1. tetragonal MgCdHg2Se4 (I-42m), ε_[100] = -1.6%, uniaxial: GW (G₀W₀@r2SCAN) computed bandgap 1.06 eV
2. Sc4RuNi2Zn (R-3m): DFT-PBEsol computed bandgap 0.00 eV
3. rhombohedral TlMg2SbO6 (R3): DFT-HSE06 computed bandgap 3.16 eV
4. L21 MnCo2Sn, ε_[110] = -3%, uniaxial: PBEsol+SOC computed bandgap 0.00 eV